{"compound": "TaNb2Sn intermetallic", "space_group": "#129", "method": "r2SCAN+rVV10", "unit cell volume [Å³]": 151.2, "number of formula units Z": 2, "volume per atom [Å³]": 18.90}
{"compound": "magnesium manganese aluminum oxide (MgMnAlO4)", "space_group": "#74", "method": "r²SCAN", "unit cell volume (Z = 4) [Å³]": 282.0}
{"compound": "Ge4C", "space_group": "#119", "method": "r²SCAN", "unit cell volume [Å³]": 358.8, "number of atoms in the cell": 20}
{"compound": "ZnTeO4", "space_group": "#65", "method": "r²SCAN", "unit cell volume [Å³]": 135.8, "number of formula units Z": 2}